KBaYB₂O₆ (R3m) / r2SCAN / E_form -3.05 eV per atom
PtPdTe4 (P-3m1) / PET-OMat-S (machine-learned potential) / E_form -0.39 eV per atom
KH₇C₃O₃ (C2/m) / r2SCAN+rVV10 / E_form -0.69 eV per atom
AlTlRb₂Cl₆ (P2₁/c) / r2SCAN+rVV10 / E_form -1.93 eV per atom
VWSb4 (Cm) / r2SCAN / E_form 0.08 eV per atom
UNbO5 (Pbcm) / r2SCAN / E_form -3.22 eV per atom
Mn₂WVTa₄ (P4/mmm), superlattice, 2/2 stacking / SevenNet-0 (machine-learned potential) / E_form -0.18 eV per atom
PdW (P4/nmm) / rev-vdW-DF2 / E_form 0.12 eV per atom
Pt₃YB (P2₁/m) / r2SCAN / E_form -0.92 eV per atom
InLu₄N₃ (P6₃/mmc) / r2SCAN / E_form -1.66 eV per atom
Sc₅SiTe₄ (I4/m) / OFR2 (remark: doubtful: it includes the strain energy of another functional's geometry) / E_form -1.17 eV per atom
Ti₈Pb₈O₂₃ (Pmm2) / r2SCAN / E_form -2.47 eV per atom
PbPt₂Ti₂Si (P4̄m2) / LAK / E_form -0.72 eV per atom
Sn₂Cr₂S₅ (P2/c) / HSE06+D3 / E_form -0.85 eV per atom
anglesite (PbSO₄) (Pnma) / optB88-vdW / E_form -1.56 eV per atom [experiment: formation enthalpy = -219.9 kcal/mol (BaSO4 type, 298 K)]
NaEuAg2In4 (Amm2) / r2SCAN / E_form -0.33 eV per atom
SnCoCu₂ (F4̄3m) / HSE06 (remark: doubtful: it includes the strain energy of another functional's geometry) / E_form 0.26 eV per atom
Ru₃WNbV (P4mm) / TM / E_form -0.12 eV per atom
Ir₂Mn (C2/m) / BEEF-vdW (remark: not the ground state; doubtful) / E_form -0.10 eV per atom
Al₃PdY₄ (P4/mmm) / r2SCAN / E_form -0.55 eV per atom
CdLiPTe₄ (I4̄) / r2SCAN / E_form -0.31 eV per atom
AlZn₄Ag₃La₂ (P4̄m2) / r2SCAN / E_form -0.30 eV per atom
V₂NaK₃Cl₉ (C2/m) / r2SCAN+U+rVV10 / E_form -1.89 eV per atom
C₂₂H₃₆CoN₆O₁₂ (P1̄) / r2SCAN+rVV10 / E_form -0.47 eV per atom
RuNa₅O₄ (C2/m) / SevenNet-0 (machine-learned potential) / E_form -1.20 eV per atom
AgCu2GaTe4 (I-42m) / r2SCAN+rVV10 / E_form -0.16 eV per atom
GaCoFe₂ (F4̄3m) / r2SCAN / E_form -0.12 eV per atom
SbAs₃Se₆ (Pmc2₁) / r2SCAN+D3(BJ) / E_form -0.14 eV per atom
AgIrCs₂H₆ (P3̄m1) / r2SCAN / E_form -0.35 eV per atom
AlAg₂Y₃ (P4/mmm) / LDA (remark: doubtful: it includes the strain energy of another functional's geometry) / E_form -0.37 eV per atom
HgC₄N₂H₄Br₂ (Imma) / r2SCAN+rVV10 / E_form -0.06 eV per atom
Cs₃SbAt (C2/m) / r2SCAN+rVV10 / E_form -0.98 eV per atom